scheelite O4SrW / DFT-r2SCAN / electron Frohlich coupling 5.87 / hole Frohlich coupling 5.93 / mean longitudinal polar phonon 48 meV
Nb2O9Sr4 (space group P63/m) / DFT-r2SCAN / electron Frohlich coupling 6.27 / mean longitudinal polar phonon 49 meV
CaZnSiO4·H2O (space group Cc) / DFT-r2SCAN / electron Frohlich coupling 2.28 / electron polaron binding 156 meV / electron polaron mass 0.77 m_e / hole Frohlich coupling 8.65 / mean longitudinal polar phonon 67 meV
In4S3 (space group Pnnm) / r²SCAN+rVV10 and r²SCAN / electron Frohlich coupling 0.606 / electron polaron binding 14 meV / electron polaron mass 0.19 m_e / hole Frohlich coupling 1.02 / hole polaron binding 23 meV / hole polaron mass 0.46 m_e
CaLa2Se4 (space group I-42d) / r²SCAN+rVV10 and r²SCAN / electron Frohlich coupling 1.45 / electron polaron binding 38 meV / electron polaron mass 0.78 m_e / mean longitudinal polar phonon 26 meV
CdCu2S2Se2Si (space group C2) / DFT-r2SCAN / electron Frohlich coupling 0.335 / electron polaron binding 9.3 meV / electron polaron mass 0.17 m_e / hole Frohlich coupling 0.763 / hole polaron binding 21 meV / mean longitudinal polar phonon 28 meV
AgInP2Se6 (space group P-31c) / r²SCAN+rVV10 and r²SCAN / electron Frohlich coupling 0.611 / electron polaron binding 11 meV / electron polaron mass 0.23 m_e / hole Frohlich coupling 1.66 / hole polaron binding 30 meV / hole polaron mass 1.9 m_e
BaSn2S3 (space group P21/m) / r²SCAN+rVV10 and r²SCAN / electron Frohlich coupling 1.70 / electron polaron binding 46 meV / electron polaron mass 0.86 m_e / hole Frohlich coupling 1.50 / hole polaron binding 40 meV / hole polaron mass 0.89 m_e
Ba5B4TeO14 (space group P4/mnc) / DFT-r2SCAN / electron Frohlich coupling 4.37 / electron polaron binding 200 meV / electron polaron mass 2.8 m_e / hole Frohlich coupling 10.1 / mean longitudinal polar phonon 43 meV
GaH8LiN4 (space group P21) / r²SCAN+rVV10 and r²SCAN / electron Frohlich coupling 1.63 / electron polaron binding 95 meV / electron polaron mass 0.62 m_e / hole Frohlich coupling 3.93 / hole polaron binding 236 meV / mean longitudinal polar phonon 57 meV
BF3Na2O4S (space group P-1) / DFT-r2SCAN / electron Frohlich coupling 3.79 / electron polaron binding 205 meV / electron polaron mass 1.4 m_e / hole Frohlich coupling 29.5 / mean longitudinal polar phonon 51 meV